Computed values

Crystal	Space group	Case	Method	r2SCAN molecular adsorption energy of N₂ [eV]
FeRe₂	I4/mmm, tetragonal	(103) surface plane	r2SCAN meta-GGA	-1.16